{"formula": "ordered AgSn₀.₅Ge₀.₅Br₃", "sg": "R3, No. 146", "case": "uniaxial strain ∥ [0001]: -3%", "xc": "HSE06", "lowest q = 0 optical phonon frequency ν_opt (minus sign if imaginary) [cm⁻¹]": 24.12}
{"formula": "Sc2NiZn", "sg": "Amm2", "case": "on the lattice of Y2NiZn", "xc": "PBEsol", "lowest q = 0 optical phonon frequency ν_opt (minus sign if imaginary) [cm⁻¹]": 69.99}
{"formula": "YGeNO₂", "sg": "Imma, No. 74", "xc": "BEEF-vdW", "lowest q = 0 optical phonon frequency ν_opt (minus sign if imaginary) [cm⁻¹]": -108.3}
{"formula": "CdGeAsSb", "sg": "Cc, No. 9", "xc": "LDA", "lowest q = 0 optical phonon frequency ν_opt (minus sign if imaginary) [cm⁻¹]": 39.01}
{"formula": "Cu₂GeSTe₂", "sg": "Imm2, No. 44", "case": "uniaxial strain ∥ [001]: +3%", "xc": "PBEsol", "lowest q = 0 optical phonon frequency ν_opt (minus sign if imaginary) [cm⁻¹]": 51.82}
{"formula": "Cd₂Zn₄Se₃Te₃", "sg": "P3m1, No. 156", "xc": "PBEsol", "lowest q = 0 optical phonon frequency ν_opt (minus sign if imaginary) [cm⁻¹]": 22.80, "orientation-averaged phonon thermal conductivity at room temperature [W/m·K]": 3.891, "κL perpendicular to c at room temperature [W/m·K]": 4.355, "mean κ_lat of the monoisotopic crystal at room temperature [W/m·K]": 3.970}
{"formula": "BeCu₂PbTe₄", "sg": "I4̄, No. 82", "xc": "PBEsol", "lowest q = 0 optical phonon frequency ν_opt (minus sign if imaginary) [cm⁻¹]": 47.91}
{"formula": "Hf₂Zn₃Ga", "sg": "Pmm2, No. 25", "xc": "MACE-MPA-0 (machine-learned potential)", "lowest q = 0 optical phonon frequency ν_opt (minus sign if imaginary) [cm⁻¹]": 88.42}